Computed values

| formula | symmetry | method | remark | result |
|---|---|---|---|---|
| monoclinic Hf2Ti3VN6 (hafnium titanium vanadium nitride) | Cm, no. 8 | r²SCAN | - | cell volume (Z = 2) 244.6 Å³; volume per atom 10.19 Å³ |
| tetragonal CeRuSbO | P4/nmm, no. 129 | MS1 | - | cell volume (8 atoms) 153.3 Å³ |
| orthorhombic Cu2ReCo3Si3 (copper rhenium cobalt silicide) | Amm2, no. 38 | GGA-PBEsol | doubtful: the cell isn't fully relaxed | cell volume 204.5 Å³; number of formula units Z 2; volume per atom 11.36 Å³ |
| cubic Ag-Cd compound AgCd | Pm-3m, no. 221 | GGA-PBEsol | - | cell volume (2 atoms) 36.30 Å³ |
| rhombohedral Na3TeO3F3 | R3, no. 146 | SevenNet-l3i5 (machine-learned potential) | - | cell volume (hexagonal axes) 421.6 Å³; number of formula units Z 3 |
| YO(OH) | I4/m | r²SCAN | - | cell volume 483.2 Å³; number of formula units Z 8 |
| monoclinic sulfuric anhydride (SO3) | P2_1/c, no. 14 | PET-OMAD-S+D3(BJ) (machine-learned potential) | - | cell volume (Z = 4) 212.9 Å³; volume per atom 13.31 Å³ |
| hexagonal calcium diiodide (CaI2) | P-62m, no. 189 | GGA-PBEsol | - | cell volume (9 atoms) 297.9 Å³ |
| rhombohedral Cu3PO4F3 | R3, no. 146 | MACE-MPA-0 (machine-learned potential) | - | cell volume (hexagonal axes) 509.2 Å³; number of atoms in the cell 33 |
| rhombohedral Ga5Al2P4Sb3 | R3m, no. 160 | GGA-PBEsol | - | cell volume (hexagonal axes) 998.2 Å³; number of formula units Z 3 |
| monoclinic Zn2SnGeO6 | C2/m, no. 12 | rigid-ion Morse (force field) | - | cell volume 229.9 Å³; number of formula units Z 2 |
| Tm2MnGe3 | C2/m | GGA-PBE | - | cell volume (Z = 4) 480.5 Å³; volume per atom 20.02 Å³ |
| hexagonal La-Y-Ni-Ga compound LaYNi4Ga2 | P-6m2, no. 187 | r²SCAN | - | cell volume (Z = 1) 138.2 Å³ |
| monoclinic SiC3O8 | C2, no. 5 | GGA-PBEsol | - | cell volume 207.2 Å³; number of atoms in the cell 24; volume per atom 8.635 Å³ |
| orthorhombic Zr2W2C3 (zirconium tungsten carbide) | Imm2, no. 44 | r²SCAN | - | cell volume (14 atoms) 180.8 Å³ |
| monoclinic YSc3Ge4 (yttrium scandium germanide) | Cm, no. 8 | SevenNet-0 (machine-learned potential) | - | cell volume (Z = 2) 325.2 Å³ |
| monoclinic HfZrPtTeS5 | Cm, no. 8 | rVV10 | - | cell volume (Z = 2) 425.3 Å³; volume per atom 23.63 Å³ |
| orthorhombic Hg2ZnSe2Te | Immm, no. 71 | PET-MAD-S 1.6 (machine-learned potential) | - | cell volume 284.0 Å³; number of atoms in the cell 12 |
| CaCdAsI | Pmm2 | PBE+D3(BJ) | - | cell volume 150.9 Å³; number of formula units Z 1 |
| beta-dimagnesium silicide | - | r²SCAN+rVV10 | - | cell volume 252.3 Å³; number of atoms in the cell 12 |
| tetragonal LiAgInF6 (lithium silver indium fluoride) | P4_2nm, no. 102 | r²SCAN | - | cell volume 233.5 Å³; number of formula units Z 2; volume per atom 12.97 Å³ |
| hexagonal LaAuGe (lanthanum gold germanide) | P6_3/mmc, no. 194 | GGA-PBE | - | cell volume 145.7 Å³; number of formula units Z 2; volume per atom 24.28 Å³ |
| orthorhombic Hf2N2S | Immm, no. 71 | MACE-MPA-0 (machine-learned potential) | - | cell volume (10 atoms) 168.4 Å³ |
| rhombohedral ordered Ge0.25Si0.75 | R3m, no. 160 | PET-MAD-S 1.6 (machine-learned potential) | - | cell volume (hexagonal axes) 249.1 Å³; number of atoms in the cell 12; volume per atom 20.76 Å³ |